Computed values

Task: estimate the PBEsol result for BaAgSi (space group Immm, #71).
Answer: volume of the unit cell 322.1 Å³ and number of atoms in the cell 12

Task: estimate the optB88-vdW result for Ga₂NP (space group P4̄m2, #115).
Answer: conventional cell volume 63.58 Å³ and number of formula units Z 1

Q: What does rev-vdW-DF2 give for hexagonal GeSb₄Te₇?
A: The unit-cell volume (Z = 1) is 380.6 Å³.

Q: What does PET-MAD-S 1.6 (machine-learned potential) give for PtAg₅ (space group P6̄2m, #189)?
A: The unit-cell volume (Z = 1) is 102.0 Å³ and the volume per atom is 17.00 Å³.